First-principles data

Q: What does r2SCAN+rVV10 give for a disordered solid solution of CdTe1−xSex (x = 0.743) (space group #216)?
A: The heat of formation is -0.66 eV/atom.

Q: What does r2SCAN+rVV10 give for GaAu2Br6 (space group #15)?
A: The heat of formation is -0.39 eV/atom.